- hemusite (Cu6MoS8Sn): DFT (r2SCAN) modulus of elasticity in shear 25 GPa, Young modulus 67 GPa
- AlAu2Zr3 (#227): DFT (r2SCAN) electric field gradient V_zz at Zr -8.96 ×10²¹ V/m², Zr quadrupolar asymmetry parameter η_Q 0.54, magnitude of C_Q(Zr) 38.1 MHz, highest pure quadrupole resonance frequency of zirconium 10.9 MHz, electric field gradient V_zz at Al 0.60 ×10²¹ V/m², Al quadrupolar asymmetry parameter η_Q 0.00
- AuPd2Zr2 (#63): DFT (r2SCAN) Zr 4d PDOS at E_F (states/eV/Zr atom) 0.89, Pd 4d PDOS at E_F (states/eV/Pd atom) 0.11, Au 5d PDOS at E_F (states/eV/Au atom) 0.18
- Ga (010) coating on Mg-terminated KMgF3 (001): r2SCAN+rVV10 (remark: this method failed a lab check: a work of adhesion's change between two substrates) interface separation energy 0.26 J/m^2, min(W_sep, 2γ_metal) 0.26 J/m^2, contact angle 143 degrees